Crystal & Space group & Case & Method & Remark & Result & experiment \\
\hline
PuLa2K3S6 & C2/m & - & r²SCAN+rVV10 & - & K 3p electron count per atom (filled states) 6.0; K 3p-band center vs. VBM (occupied states) -13.87 eV; La 5d electron count per atom (filled states) 1.7; La 4f electron count per atom (filled states) 0.2; La 4f-band center vs. VBM (occupied states) -2.04 eV; Pu 6d electron count per atom (filled states) 2.0 & - \\
Ti2Co3Zn2 & R-3m & - & DFT (r2SCAN) & - & logarithmic volume derivative of the magnetic moment 4.93; hydrostatic bulk modulus 125 GPa & - \\
TaCrSr2O6 & P4/mbm & - & TASK & not the ground state & maximum spin magnetic moment on a single atom 2.924 μB; optical transition energy (median) 8.110 eV & - \\
dolomite (CaMgC2O6) & - & - & BLYP & - & elastic stiffness coefficient c33 104 GPa; elastic stiffness coefficient c44 35.7 GPa; elastic stiffness coefficient c66 61.0 GPa & C33 113 GPa (dolomite, 298 K), C44 39.8 GPa (dolomite) \\
Bi2RuLa5 & Pnma & - & r²SCAN+rVV10 & - & cell volume per atom 32 Å3/atom & - \\
AgCsH2I4 & I422 & in the CsKH2I4 lattice & MS0 & - & computed band gap 1.2 eV & - \\
Sn2BeMgP4(103) slab & I-4 & - & DFT (r2SCAN) & may be polar & surface energy 0.9 J/m^2 & - \\
Pd2Pt3 & - & film with its surfaces parallel to the (110) planes, approximately 8 Å thick, {100} in cubic notation, with copper replacing the outermost palladium & HISS & - & electronic density of states near the Fermi level (within about 0.2 eV) 0.737 states/eV per atom & - \\
antiperovskite BiCa3N(110) slab & - & - & r²SCAN+rVV10 & - & surface energy 1.1 J/m^2 & - \\
SrBa2Si6O12N2 & P-3 & temp. 600 K & DFT (r2SCAN) & - & cubic anharmonic force as a percentage of the harmonic force at classical thermal displacements 19; four-phonon percentage of the total scattering rate of heat-carrying phonons 14; percentage of lattice thermal conductivity from wave-like tunnelling 33 & - \\
RhBaF5 & C2/c & - & DFT (r2SCAN) & - & electric field gradient Vzz at Ba 5.46 ×10²¹ V/m²; η of the EFG at Ba 0.69; Ba quadrupolar coupling constant CQ (absolute value) 31.1 MHz; frequency of the uppermost Ba NQR line 16.8 MHz; electric field gradient Vzz at Rh 12.3 ×10²¹ V/m²; η of the EFG at Rh 0.90 & - \\
cubic CaZrF6 & Fm-3m & +0.8% biaxial strain in the (001) plane & DFT (PBEsol) & - & total (electronic + ionic) dielectric constant 6 & - \\
Ba2Zn3In4Ga & P-4m2 & - & DFT (r2SCAN) & - & ωp 4.62 eV; r.m.s. Fermi speed 7.64 ×10⁵ m/s; ρ0 × λ 18.4 ×10⁻¹⁶ Ω m²; lowest free-carrier plasma energy 3.38 eV; maximum Drude plasma frequency 5.13 eV; ρ0λ along the best axis 14.8 ×10⁻¹⁶ Ω m² & - \\
CuRh2Pd2 & Cmcm & in the Ni2Pd2Cu lattice & hybrid DFT (HSE06) & - & electronic density of states near the Fermi level (within about 0.2 eV) 0.930 states/eV per atom & - \\
ordered Mg0.25Zn0.75S(001) slab & Pm & top layer MgS, then ZnS, from the bulk band edges & hybrid DFT (HSE06) & - & surface electron affinity χ 2.9 eV & - \\
Zr4IrN2 & Cmcm & - & DFT (r2SCAN) & - & electric field gradient Vzz at N 0.39 ×10²¹ V/m²; η of the EFG at N 0.76; N quadrupolar coupling constant CQ (absolute value) 0.193 MHz; frequency of the uppermost N NQR line 0.182 MHz & - \\
chalcopyrite BeSiN2 & - & hydrogen interstitial (H_i) & DFT (r2SCAN) & - & binding energy of a single interstitial H atom -3.49 eV; effective volume of one added hydrogen atom 2.5 Å^3; change in total magnetic moment of the cell on adding one H atom 1 μB & - \\
HgAg2SiSe3S & Cm & - & r²SCAN+rVV10 & - & electric field gradient Vzz at Ag -8.17 ×10²¹ V/m²; η of the EFG at Ag 0.53; electric field gradient Vzz at Si -1.56 ×10²¹ V/m²; η of the EFG at Si 0.09; electric field gradient Vzz at S 9.73 ×10²¹ V/m²; η of the EFG at S 0.34 & - \\
KS3 & P21/c & - & r²SCAN+rVV10 & - & electron DOS mass mde 2.3 m0; NC (300 K) 8.8e+19 cm^-3; energy difference between the first and second conduction bands 0.00 eV; mh 2.2 m0; hole density-of-states effective mass 2.7 m0; effective density of states in the valence band at 300 K 1.1e+20 cm^-3 & - \\
hexagonal BeO (10-10)/paraelectric BaAl2O4 (0001) interface & - & - & r²SCAN+rVV10 with HSE06 band edges & - & ΔEv (BeO relative to BaAl2O4) 0.00125 eV; ΔEc (BeO relative to BaAl2O4) 3.96 eV & - \\
HfRuSi2 & Immm & - & DFT (r2SCAN) & - & electronic density of states at the Fermi level N(EF) 0.32 per eV per atom & - \\
Ga3IrSr(110) slab & Cmcm & - & the study of adsorption in HSE06 (starting from r²SCAN's structures) & - & HSE06 ΔE_ads(H) -0.36 eV; HSE06 ΔE_ads(S) -1.646 eV; HSE06 adsorption energy difference ΔE_H* − ΔE_S* 1.29 eV & - \\
ordered Sr0.5Ca0.5H2 & Pnma & - & DFT (r2SCAN) & - & VB1–VB2 splitting 0.00 eV & - \\
BiTi2Hf & P4/mmm & - & DFT (r2SCAN) & The state that began with all its spins parallel has lost its moments, and lies 21 meV per spin above this order in r2SCAN, which is far less than parallel spins do in the model. So its spins don't follow the model, and none of these values can be relied on & ⟨μ_spin(Ti)⟩ including induced moments 1.01 μB & - \\
LiCuFe4O8 & P43212 & element: O & r²SCAN+U & - & energy to create one oxygen vacancy on a crystal facet 1.25 eV & - \\
Sr3NiFe2O9 & P-3m1 & - & hybrid DFT (HSE06) & - & computed band gap in one spin channel 2.41 eV & - \\
RuAgNa2F8 & Cmmm & - & DFT (r2SCAN) & - & electron band mass 1.50 m0 & - \\
Ga3Os & P42/mnm & germanium-for-gallium substitution (Ge_Ga), 8j, frac. coords. 0.35 0.35 0.27 & hybrid DFT (HSE06) & - & (+1/0) defect level above the top of the valence band 1.14 eV; (+1/0) defect level below the bottom of the conduction band 0.01 eV & - \\
C5H2Cl2N4 & P212121 & - & r²SCAN+rVV10 & - & computed band gap 3.5 eV & - \\
Cu8Ir & I4/mmm & - & DFT (r2SCAN) & - & min. optical phonon freq. at Γ (imag. as negative) 124.0 cm^-1 & - \\
Cu2YLaSi2 & P-3m1 & - & hybrid DFT (HSE06) & doubtful: it includes the strain energy of another functional's geometry & formation enthalpy -0.7 eV/atom & - \\
MnCa2As2 & Cmc21 & temp. 600 K & DFT (r2SCAN) & - & phonon frequency at 50% of cumulative κ_lat (grain size 100 nm) 60 cm^-1; phonon frequency at 90% of cumulative κ_lat (grain size 100 nm) 142 cm^-1 & - \\